- Cs₃CaIn₂Br₉ in P3̄m1: r2SCAN+rVV10 Ca 3d partial density of states at the Fermi level per eV per Ca atom 0.009, In 5s partial density of states at the Fermi level per eV per In atom 0.057, In 5p partial density of states at the Fermi level per eV per In atom 0.006, Br 4p partial density of states at the Fermi level per eV per Br atom 0.009
- Sc₃N₂S in P3̄m1: r²SCAN Sc 3d partial density of states at the Fermi level per eV per Sc atom 0.35, N 2p partial density of states at the Fermi level per eV per N atom 0.028, S 3p partial density of states at the Fermi level per eV per S atom 0.039
- Mg₂Ni₅AlB₂ in P4/mbm: r²SCAN Ni 3d partial density of states at the Fermi level per eV per Ni atom 0.61, Al 3p partial density of states at the Fermi level per eV per Al atom 0.29, B 2p partial density of states at the Fermi level per eV per B atom 0.42
- V12CoGe3 in Pmmm: r²SCAN V 3d partial density of states at the Fermi level per eV per V atom 1.16, Co 3d partial density of states at the Fermi level per eV per Co atom 0.59, Ge 4s partial density of states at the Fermi level per eV per Ge atom 0.016, Ge 4p partial density of states at the Fermi level per eV per Ge atom 0.15
- Y₃AuGa₃ in C2/m: r²SCAN Y 4d partial density of states at the Fermi level per eV per Y atom 0.58, Au 5d partial density of states at the Fermi level per eV per Au atom 0.078, Ga 4s partial density of states at the Fermi level per eV per Ga atom 0.014, Ga 4p partial density of states at the Fermi level per eV per Ga atom 0.23
- SrNi₂Si₂ in Fddd: r²SCAN Sr 4d partial density of states at the Fermi level per eV per Sr atom 0.53, Ni 3d partial density of states at the Fermi level per eV per Ni atom 0.57, Si 3p partial density of states at the Fermi level per eV per Si atom 0.46
- Ti₂CrAg in P4/mmm: r²SCAN Ti 3d partial density of states at the Fermi level per eV per Ti atom 0.80, Cr 3d partial density of states at the Fermi level per eV per Cr atom 0.27, Ag 4d partial density of states at the Fermi level per eV per Ag atom 0.052
- Y₂IrAuIn₄ in Amm2: r²SCAN Y 4d partial density of states at the Fermi level per eV per Y atom 0.57, Ir 5d partial density of states at the Fermi level per eV per Ir atom 0.34, Au 5d partial density of states at the Fermi level per eV per Au atom 0.052, In 5s partial density of states at the Fermi level per eV per In atom 0.024, In 5p partial density of states at the Fermi level per eV per In atom 0.24
- YCu6Al6 in Immm: r²SCAN Y 4d partial density of states at the Fermi level per eV per Y atom 0.53, Cu 3d partial density of states at the Fermi level per eV per Cu atom 0.077, Al 3p partial density of states at the Fermi level per eV per Al atom 0.23
- Ba₂Zn₄In₃Sn in P4̄m2: r²SCAN Ba 5d partial density of states at the Fermi level per eV per Ba atom 0.56, Zn 3d partial density of states at the Fermi level per eV per Zn atom 0.012, In 5s partial density of states at the Fermi level per eV per In atom 0.063, In 5p partial density of states at the Fermi level per eV per In atom 0.60, Sn 5s partial density of states at the Fermi level per eV per Sn atom 0.067, Sn 5p partial density of states at the Fermi level per eV per Sn atom 0.48
- SrPd9Sb2 in I41/amd: r²SCAN Sr 4d partial density of states at the Fermi level per eV per Sr atom 0.20, Pd 4d partial density of states at the Fermi level per eV per Pd atom 0.30, Sb 5s partial density of states at the Fermi level per eV per Sb atom 0.076, Sb 5p partial density of states at the Fermi level per eV per Sb atom 0.47
- Ti₃FePt₁₂ in P4/mmm: r²SCAN Ti 3d partial density of states at the Fermi level per eV per Ti atom 0.18, Fe 3d partial density of states at the Fermi level per eV per Fe atom 0.54, Pt 5d partial density of states at the Fermi level per eV per Pt atom 0.34